According to HISS+SOC, In1 Ni2 Pd1 Sb1 (space group #156) has a cell volume V (5 atoms) of 80.30 Å³ and a volume per atom of 16.06 Å³. At the r2SCAN level, Ca3 Cu8 Ga1 (space group #160) shows a volume of the conventional unit cell (hexagonal axes, Z = 3) of 571.0 Å³. According to r²SCAN+U+rVV10, copper dinitrate (space group #26) has a cell volume of 481.0 Å³, a number of formula units Z of 4 and a volume per atom of 13.36 Å³. At the rev-vdW-DF2 level, Se1 Te3 V1 W1 (space group #156) shows a volume of the unit cell (6 atoms) of 144.0 Å³ and a volume per atom of 24.00 Å³. According to r2SCAN, Ge1 Mg1 Na4 Se6 Si1 (space group #1) has a volume of the unit cell (13 atoms) of 309.6 Å³. According to r2SCAN, HfZr2Sb2N2 (space group R-3m) has a unit cell volume (hexagonal axes) of 388.1 Å³, a number of atoms in the cell of 21 and a volume per atom of 18.48 Å³. At the MS-PBEl level, Hf1 Pd3 (space group #221) shows a cell volume V (Z = 1) of 62.35 Å³. At the HSE06 level, In1 Rh2 Zn1 (space group #123) shows a volume of the conventional unit cell (4 atoms) of 59.34 Å³ and a volume per atom of 14.84 Å³. According to SevenNet-0 (machine-learned potential), K1 Nb1 O6 Ti2 (space group #12) has a unit-cell volume (Z = 4) of 536.6 Å³. According to revPBE, rocksalt silver monochloride (space group #225) has a volume of the unit cell (Z = 4) of 190.5 Å³. According to PET-MAD-S 1.6 (machine-learned potential), Bi1 Ga1 N2 (space group #166) has a unit cell volume (hexagonal axes) of 153.4 Å³ and a number of atoms in the cell of 12. According to r²SCAN+U, perovskite potassium vanadium trifluoride has a unit-cell volume (5 atoms) of 70.80 Å³ and a volume per atom of 14.16 Å³. According to r2SCAN, Cu2 Ga1 Ni3 (space group #123) has a cell volume V of 134.0 Å³, a number of formula units Z of 2 and a volume per atom of 11.17 Å³. At the r2SCAN level, Al2 In3 P3 Sb2 (space group #44) shows a unit-cell volume of 538.2 Å³ and a number of formula units Z of 2. At the PBEsol level, Hg1 Mg3 S1 Te3 (space group #160) shows a conventional cell volume (hexagonal axes, 24 atoms) of 738.9 Å³. According to CHGNet 0.3.0 (machine-learned potential), Co6AlGa (space group P4/mmm) (remark: doubtful: it relaxed to a cell whose proportions differ from the given one's by over 8%) has a volume of the unit cell of 90.99 Å³ and a number of formula units Z of 1. According to rVV10, Fe3 Y1 (space group #166) has a cell volume (hexagonal axes) of 545.0 Å³ and a number of formula units Z of 9. According to r2SCAN, Ba2 Ge3 Zn5 (space group #72) has a unit cell volume (Z = 4) of 861.2 Å³. According to HSE06+D3, Pt1 Se8 Sn2 Ti1 (space group #10) has a volume of the unit cell (12 atoms) of 295.9 Å³. According to r²SCAN+U, Al1 Li1 Ni7 O16 Zn7 (space group #160) has a cell volume V (hexagonal axes, 96 atoms) of 894.7 Å³. According to r2SCAN, C6 N2 Nb4 Ta3 V1 (space group #8) has a unit cell volume (Z = 2) of 355.4 Å³ and a volume per atom of 11.11 Å³. At the r2SCAN level, Mo5 W1 (space group #12) shows a volume of the conventional unit cell of 188.9 Å³ and a number of formula units Z of 2. At the r2SCAN level, Mg4 Pd1 Tl1 (space group #97) shows a volume of the conventional unit cell (Z = 2) of 253.4 Å³. According to PBEsol, CrB-type YGe has a unit-cell volume (Z = 4) of 176.1 Å³.